At the r2SCAN+U level, Ba3Fe3O8 in Amm2 shows an enthalpy of formation of -2.2 eV per atom.
At the r2SCAN+D3(BJ) level, Zr4S2Se5Te in P3m1, #156 shows a volume per atom of 25 Å³ per atom.
At the r2SCAN level, Sc3PdZn3Ge2 in P-62m, #189 shows a Ge 4s electron count per atom (filled states) of 1.5, an occupied Ge 4s band center relative to the Fermi level of -9.08 eV, a Ge 4p electron count per atom (filled states) of 3.7 and an occupied Ge 4p band center relative to the Fermi level of -2.91 eV.
According to r2SCAN, SrCaCl2Br2 in P-1, #2 has a crystal density of 3.240 g cm⁻³, an avg. NN distance r_NN of 2.867 Å, a unit-cell parameter a of 7.305 Å, a length of lattice vector b of 7.324 Å, a c-axis length of 7.906 Å and an average distance between Sr and its 7 nearest neighbours of 3.044 Å.
According to HSE06 + spin-orbit coupling, n-type carriers in Ba3Sc2S6 in I4/mmm, #139 has a Seebeck coefficient α for a doping density of 1e+18/cm³ at 300 K of -518 μV K⁻¹, a Seebeck coefficient α for a doping density of 1e+19/cm³ at 300 K of -319 μV K⁻¹, a Seebeck coefficient α for a doping density of 1e+20/cm³ at 300 K of -125 μV K⁻¹ and a Seebeck coefficient α for a doping density of 1e+21/cm³ at 300 K of -19 μV K⁻¹.
According to r2SCAN+rVV10, BaAs in Immm has a zz component of the Ba electric-field-gradient tensor in its principal axis system of -7.25 ×10²¹ V/m², a η of the EFG at Ba of 0.45, a Ba NQCC (absolute value) of 41.4 MHz, a max. NQR freq. (Ba) of 21.4 MHz, a zz component of the As electric-field-gradient tensor in its principal axis system of 28.9 ×10²¹ V/m² and a η of the EFG at As of 0.15.
According to r2SCAN+rVV10, CH10BN3 in I41/amd, #141 has a zz component of the C electric-field-gradient tensor in its principal axis system of 2.65 ×10²¹ V/m², a η of the EFG at C of 0.06, a zz component of the B electric-field-gradient tensor in its principal axis system of -0.20 ×10²¹ V/m², a η of the EFG at B of 0.74, a B NQCC (absolute value) of 0.198 MHz and a max. NQR freq. (B) of 0.108 MHz.
According to r2SCAN + spin-orbit coupling, YBi3Mo2O12 in C2/c, #15 has a spin-splitting energy ΔE (VB) of 0.00 meV, a VB spin-splitting coefficient α of 0.00 eV Å, a conduction-band spin splitting Δ_c of 0.00 meV and a conduction band spin splitting parameter α_c of 0.00 eV Å.